Calculated properties

| Crystal | Symmetry | Method | Result |
|---|---|---|---|
| GaAl5Sb3As3 | P3m1, No. 156 | PET-OMat-S (machine-learned potential) | conventional cell volume (Z = 1) 322.6 Å³ |
| Ca2LaPt2PdCd3 | Amm2, No. 38 | HSE06 | conventional cell volume 415.0 Å³; number of atoms in the cell 18 |
| FeGe2 (iron digermanide) | I4/mcm, No. 140 | PBEsol | conventional cell volume (12 atoms) 164.6 Å³ |
| GdAuAs2 | Cmce, No. 64 | PBE+U | conventional cell volume 676.5 Å³; number of formula units Z 8 |
| W3Ge2Si4 | C2/m | PBEsol | conventional cell volume (18 atoms) 249.7 Å³ |
| HfTi3O8 | P2 | PET-OMAD-S (machine-learned potential) | conventional cell volume 127.1 Å³; number of formula units Z 1 |
| Ti3W2Al | P4/mmm, No. 123 | r2SCAN+SOC | conventional cell volume (6 atoms) 96.42 Å³ |
| LiTaO3 (lithium metatantalate) | R-3c, No. 167 | PW91 | conventional cell volume (hexagonal axes) 327.1 Å³; number of atoms in the cell 30 |
| NbIr5 | P2/m, No. 10 | PBEsol | conventional cell volume 86.78 Å³; number of formula units Z 1 |
| Cs4ZnAs2 | R-3m, No. 166 | r2SCAN | conventional cell volume (hexagonal axes) 964.6 Å³; number of formula units Z 3 |
| hexagonal close-packed tantalum metal | - | HSE06 | conventional cell volume (2 atoms) 36.80 Å³ |
| ScNbO4 | Cmmm | PBE | conventional cell volume 145.6 Å³; number of atoms in the cell 12 |
| KBiTe2O8 | C2/c | r2SCAN | conventional cell volume (Z = 4) 671.5 Å³ |
| Cs3Au3Sn2 | R-3m, No. 166 | r2SCAN | conventional cell volume (hexagonal axes, Z = 3) 968.2 Å³ |
| C5H5N3O4 | P21/c | r2SCAN+rVV10 | conventional cell volume (68 atoms) 614.0 Å³ |
| InAlPAs | Pm, No. 6 | PET-OMat-S+D3(BJ) (machine-learned potential) | conventional cell volume 192.6 Å³; number of formula units Z 2 |
| Pb4SSe2Te | R3m, No. 160 | PET-OMat-S (machine-learned potential) | conventional cell volume (hexagonal axes) 732.7 Å³; number of formula units Z 3 |
| CdHg3Sn2Si2P8 | C2 | SG4 | conventional cell volume (32 atoms) 731.7 Å³; volume per atom 22.87 Å³ |
| Tl2VCS | P-6m2 | PBE | conventional cell volume 102.4 Å³; number of atoms in the cell 5 |
| Y2SbO4(AsO4) | P2/c, No. 13 | r2SCAN | conventional cell volume (24 atoms) 292.1 Å³; volume per atom 12.17 Å³ |
| Y2AsO2 | I4/mmm | HSE06 | conventional cell volume 181.8 Å³; number of formula units Z 2 |
| Ba3Si6O12N2 | P-3 | r2SCAN | conventional cell volume (Z = 1) 317.6 Å³ |
| Sc3TeS2 | P-3m1, No. 164 | r2SCAN+D3(BJ) | conventional cell volume (Z = 2) 267.8 Å³ |
| TiO2 (titania) | P6_222, No. 180 | PBE | conventional cell volume (Z = 3) 181.8 Å³ |
| AsSbSe2Te | P2/m, No. 10 | rev-vdW-DF2 | conventional cell volume 268.3 Å³; number of atoms in the cell 10 |
| BaMgPt2In | F222, No. 22 | HSE06 | conventional cell volume (20 atoms) 470.6 Å³ |
| Pb3Se2Te | C2/c | PBE | conventional cell volume (Z = 4) 759.8 Å³ |
| LaLuNi2Sn | Cmmm | r2SCAN | conventional cell volume (20 atoms) 407.8 Å³ |
| NaNdTi2O6 | Pmn2_1, No. 31 | r2SCAN | conventional cell volume 227.2 Å³; number of formula units Z 2; volume per atom 11.36 Å³ |
| Ti2CH | R-3m | PBEsol | conventional cell volume (hexagonal axes, Z = 3) 116.5 Å³ |
| wurtzite magnesium selenide | P6_3mc, No. 186 | LDA | conventional cell volume (4 atoms) 103.7 Å³; volume per atom 25.92 Å³ |
| FePt2Cd | P4/mmm, No. 123 | HISS | conventional cell volume 63.13 Å³; number of formula units Z 1 |